Calculated properties

When amorphous 71.7HfO2–15.6Al2O3–12.7ZrO2 (mol%) is calculated with r2SCAN+rVV10 (remark: a learned potential made the glass; this method failed its lab check; its conductivities tend to be low), the harmonic (Allen-Feldman) thermal conductivity at 600 K is 1.05 W/(m K).
When SrP$_2$Se$_6$ [No. 1] is calculated with r2SCAN, the magnetic moment per atom is 0.00 μB/atom.
We ran r2SCAN on Zr$_3$Li$_{14}$K$_2$O$_{14}$ [No. 71] (for T = 300 K) and found that its κ$_L$ along a in a single 100 nm grain is 2.2 W/(m K), its κ$_L$ ∥ b (within one 100 nm grain) is 2.3 W/(m K) and its c-axis κ$_{ph}$ within one 100 nm crystallite is 1.8 W/(m K).
When WCs$_2$F$_6$ [No. 164] is calculated with r2SCAN + SOC (remark: may be wrong, to judge by measurements), the magnetocrystalline anisotropy K is -25.1 MJ/m³, the magnetic anisotropy energy (MAE) is -27 meV per magnetic atom and the spin magnetisation is 0.14 T.
We ran r2SCAN + SOC on C$_8$H$_8$BrNO [No. 2] and found that its valence-band spin splitting is 0.00 meV, its valence-band spin-splitting coefficient α is 0.00 eV Å, its energy separation of the spin-split conduction bands is 0.00 meV and its spin-splitting coefficient α$_{CB}$ is 0.00 eV Å.
We ran r2SCAN on RbYO2 [R-3m] and found that its α$_e$ is 2.63, its polaron binding energy for electrons is 162 meV, its polaronic electron mass is 1.1 m0 and its average ħω_LO is 60 meV.
We ran r2SCAN on CoCrCaP$_2$ [No. 119] and found that its magnetic moment per atom is 0.00 μB/atom.
We ran r2SCAN on ZnNiTa [No. 189] and found that its G-modulus is 85.7 GPa, its modulus of elasticity is 224 GPa, its Poisson's ratio (μ) is 0.31, its crystal density is 12.3 g cm⁻³, its bulk modulus B is 195 GPa and its universal anisotropy is 0.25.